DFT results

At the DFT (r2SCAN) level, CaPd₇As₂ in I4/mmm shows an energy above hull of 62 meV/atom, a cohesive energy of 4.14 eV/atom, a states at Fermi level of 0.39 per eV per atom, an unenhanced Sommerfeld coefficient of 9.2 mJ/(mol K²) and a density of 9.19 g/cm³.
At the DFT (r2SCAN) level, CuMnCrSe₄ in Imma shows an energy above hull of 0.0 meV/atom, a cohesive energy of 3.65 eV/atom, a states at Fermi level of 0.29 per eV per atom, an unenhanced Sommerfeld coefficient of 4.76 mJ/(mol K²) and a density of 5.74 g/cm³.
According to DFT (r2SCAN), CeTcIrSi₂ in I4̄m2 has an energy above hull of 0.0 meV/atom, a cohesive energy of 6.29 eV/atom, a states at Fermi level of 0.74 per eV per atom, an unenhanced Sommerfeld coefficient of 8.70 mJ/(mol K²), a density of 9.29 g/cm³ and a formation energy with spin-orbit coupling of -0.949 eV/atom.
According to r2SCAN+rVV10, PrTe₂Se in Cmcm (remark: 4f levels left out) has an energy above hull of 5 meV/atom, a states at Fermi level of 0.16 per eV per atom, an unenhanced Sommerfeld coefficient of 1.48 mJ/(mol K²), a density of 6.70 g/cm³ and a formation energy with spin-orbit coupling of -1.343 eV/atom.
According to r2SCAN+U+rVV10, Cs₄KMn₃Br₁₂ in Im3̄m has an energy above hull of 36 meV/atom, a states at Fermi level of 0.32 per eV per atom, an unenhanced Sommerfeld coefficient of 15.2 mJ/(mol K²) and a density of 4.26 g/cm³.
At the DFT (r2SCAN) level, Sc₂Au₄ZnIn in R3̄m shows an energy above hull of 27 meV/atom, a cohesive energy of 3.86 eV/atom, a states at Fermi level of 0.44 per eV per atom, an unenhanced Sommerfeld coefficient of 8.40 mJ/(mol K²), a density of 12.01 g/cm³ and a formation energy with spin-orbit coupling of -0.675 eV/atom.
According to DFT (r2SCAN), La3PdZn3 in Imm2 has an energy above hull of 37 meV/atom, a cohesive energy of 3.37 eV/atom, a states at Fermi level of 0.97 per eV per atom, an unenhanced Sommerfeld coefficient of 15.96 mJ/(mol K²) and a density of 6.77 g/cm³.
According to DFT (r2SCAN), HfFe₄Si₂ in Pnnm has an energy above hull of 42 meV/atom, a cohesive energy of 5.28 eV/atom, a states at Fermi level of 0.42 per eV per atom, an unenhanced Sommerfeld coefficient of 6.93 mJ/(mol K²), a density of 8.37 g/cm³ and a formation energy with spin-orbit coupling of -0.375 eV/atom.
At the DFT (r2SCAN) level, La2ScIn in P21/m shows an energy above hull of 82 meV/atom, a cohesive energy of 3.88 eV/atom, a states at Fermi level of 0.77 per eV per atom, an unenhanced Sommerfeld coefficient of 7.28 mJ/(mol K²) and a density of 5.89 g/cm³.
According to DFT (r2SCAN), Sr4Ag3Al in Pmm2 has an energy above hull of 36 meV/atom, a cohesive energy of 2.67 eV/atom, a states at Fermi level of 0.75 per eV per atom, an unenhanced Sommerfeld coefficient of 14.24 mJ/(mol K²) and a density of 4.51 g/cm³.
According to r2SCAN+rVV10, Ce4AsTe3 in I4/mmm has an energy above hull of 28 meV/atom, a cohesive energy of 5.19 eV/atom, a states at Fermi level of 0.80 per eV per atom, an unenhanced Sommerfeld coefficient of 15.04 mJ/(mol K²), a density of 6.66 g/cm³ and a formation energy with spin-orbit coupling of -1.685 eV/atom.
According to r2SCAN+rVV10, TeSeF in P1̄ has an energy above hull of 126 meV/atom, a cohesive energy of 2.86 eV/atom, a states at Fermi level of 0.04 per eV per atom, an unenhanced Sommerfeld coefficient of 0.27 mJ/(mol K²), a density of 5.62 g/cm³ and a formation energy with spin-orbit coupling of -0.823 eV/atom.
At the r2SCAN+rVV10 level, C₂₄H₁₂Cl₄FeO₁₀S₈ in C2/m shows an energy above hull of 302 meV/atom, a cohesive energy of 4.95 eV/atom, a states at Fermi level of 0.12 per eV per atom, an unenhanced Sommerfeld coefficient of 15.9 mJ/(mol K²) and a density of 1.92 g/cm³.
At the DFT (r2SCAN) level, Ca₂Mg₂Cu in Cmc2₁ shows an energy above hull of 67 meV/atom, a cohesive energy of 2.35 eV/atom, a states at Fermi level of 0.54 per eV per atom, an unenhanced Sommerfeld coefficient of 6.40 mJ/(mol K²) and a density of 2.45 g/cm³.
According to DFT (r2SCAN), C15 PrFe₂ in Fd3̄m has an energy above hull of 221 meV/atom, a states at Fermi level of 0.89 per eV per atom, an unenhanced Sommerfeld coefficient of 6.30 mJ/(mol K²), a density of 7.82 g/cm³ and a net moment without 4f moments of 4.07 μB per formula unit.
According to DFT (r2SCAN), VAlGe in P3₂12 has an energy above hull of 68 meV/atom, a cohesive energy of 4.28 eV/atom, a states at Fermi level of 0.41 per eV per atom, an unenhanced Sommerfeld coefficient of 2.94 mJ/(mol K²) and a density of 5.72 g/cm³.
According to r2SCAN+U, Cs₄KPu₃Cl₁₂ in Im3̄m has an energy above hull of 3 meV/atom, a states at Fermi level of 0.48 per eV per atom, an unenhanced Sommerfeld coefficient of 22.4 mJ/(mol K²), a density of 3.94 g/cm³ and a states at Fermi level with spin-orbit coupling of 0.51 per eV per atom.
At the DFT (r2SCAN) level, Rb4NaF6 in R-3c shows an energy above hull of 46 meV/atom, a cohesive energy of 3.46 eV/atom, a states at Fermi level of 1.03 per eV per atom, an unenhanced Sommerfeld coefficient of 26.6 mJ/(mol K²) and a density of 3.71 g/cm³.
At the DFT (r2SCAN) level, MgNiIr₄Ga₂ in P4/mmm shows an energy above hull of 27 meV/atom, a cohesive energy of 5.45 eV/atom, a states at Fermi level of 0.32 per eV per atom, an unenhanced Sommerfeld coefficient of 5.92 mJ/(mol K²), a density of 15.11 g/cm³ and a formation energy with spin-orbit coupling of -0.357 eV/atom.
According to DFT (r2SCAN), Co2RuInN in P4/mmm has an energy above hull of 116 meV/atom, a cohesive energy of 4.54 eV/atom, a states at Fermi level of 0.37 per eV per atom, an unenhanced Sommerfeld coefficient of 4.35 mJ/(mol K²) and a density of 9.53 g/cm³.
At the DFT (r2SCAN) level, Ba₂Au₃Ga₆ in P6̄2m shows an energy above hull of 65 meV/atom, a cohesive energy of 3.36 eV/atom, a states at Fermi level of 0.47 per eV per atom, an unenhanced Sommerfeld coefficient of 12.3 mJ/(mol K²), a density of 8.44 g/cm³ and a formation energy with spin-orbit coupling of -0.526 eV/atom.
At the DFT (r2SCAN) level, Y2ScIn in Imm2 shows an energy above hull of 60 meV/atom, a cohesive energy of 3.98 eV/atom, a states at Fermi level of 0.94 per eV per atom, an unenhanced Sommerfeld coefficient of 8.88 mJ/(mol K²) and a density of 5.03 g/cm³.
At the DFT (r2SCAN) level, ScPt5P in P4/mmm shows an energy above hull of 0.0 meV/atom, a cohesive energy of 6.03 eV/atom, a states at Fermi level of 0.17 per eV per atom, an unenhanced Sommerfeld coefficient of 2.73 mJ/(mol K²), a density of 16.05 g/cm³ and a formation energy with spin-orbit coupling of -0.872 eV/atom.
At the DFT (r2SCAN) level, Y₂Ag₅Al₅ in Pmmm shows an energy above hull of 0.0 meV/atom, a cohesive energy of 3.73 eV/atom, a states at Fermi level of 0.28 per eV per atom, an unenhanced Sommerfeld coefficient of 8.0 mJ/(mol K²) and a density of 6.27 g/cm³.
According to DFT (r2SCAN), WPt in Pmma has an energy above hull of 18 meV/atom, a cohesive energy of 7.07 eV/atom, a states at Fermi level of 0.60 per eV per atom, an unenhanced Sommerfeld coefficient of 2.80 mJ/(mol K²), a density of 20.63 g/cm³ and a formation energy with spin-orbit coupling of -0.225 eV/atom.
According to DFT (r2SCAN), Sr₃Ag₄Si₄ in Immm has an energy above hull of 82 meV/atom, a cohesive energy of 3.57 eV/atom, a states at Fermi level of 0.41 per eV per atom, an unenhanced Sommerfeld coefficient of 10.6 mJ/(mol K²) and a density of 5.34 g/cm³.
According to DFT (r2SCAN), La₂Cu₄AgGe₃ in P4̄m2 has an energy above hull of 40 meV/atom, a cohesive energy of 4.28 eV/atom, a states at Fermi level of 0.32 per eV per atom, an unenhanced Sommerfeld coefficient of 7.6 mJ/(mol K²) and a density of 7.75 g/cm³.
At the r2SCAN+rVV10 level, La₄AsTe₇ in P4̄m2 shows an energy above hull of 12 meV/atom, a cohesive energy of 4.73 eV/atom, a states at Fermi level of 0.15 per eV per atom, an unenhanced Sommerfeld coefficient of 4.2 mJ/(mol K²), a density of 6.83 g/cm³ and a formation energy with spin-orbit coupling of -1.598 eV/atom.
At the DFT (r2SCAN) level, Pd₃AgAu in C2/m shows an energy above hull of 14 meV/atom, a cohesive energy of 3.79 eV/atom, a states at Fermi level of 0.91 per eV per atom, an unenhanced Sommerfeld coefficient of 10.75 mJ/(mol K²), a density of 13.07 g/cm³ and a formation energy with spin-orbit coupling of -0.074 eV/atom.
At the DFT (r2SCAN) level, Ca₂Ir₅B₄ in Fmmm shows an energy above hull of 10 meV/atom, a cohesive energy of 6.58 eV/atom, a states at Fermi level of 0.36 per eV per atom, an unenhanced Sommerfeld coefficient of 9.3 mJ/(mol K²), a density of 11.84 g/cm³ and a formation energy with spin-orbit coupling of -0.692 eV/atom.
At the DFT (r2SCAN) level, Li2La2Ge3 in Cmcm shows an energy above hull of 0.0 meV/atom, a cohesive energy of 4.05 eV/atom, a states at Fermi level of 0.16 per eV per atom, an unenhanced Sommerfeld coefficient of 2.59 mJ/(mol K²) and a density of 5.56 g/cm³.
At the DFT (r2SCAN) level, Ti2VPd8 in C2/m shows an energy above hull of 82 meV/atom, a cohesive energy of 4.74 eV/atom, a states at Fermi level of 0.57 per eV per atom, an unenhanced Sommerfeld coefficient of 14.7 mJ/(mol K²) and a density of 10.09 g/cm³.